r2SCAN and r2SCAN+rVV10 predicts that dirubidium disulfide (P-62m, No. 189) has an ordinary refractive index of 1.667 and a n (E ∥ c) of 1.836.
r2SCAN predicts that ordered BaW0.5Mo0.5O4 (I-4, No. 82) has an ordinary refractive index of 1.823 and a n (E ∥ c) of 1.820.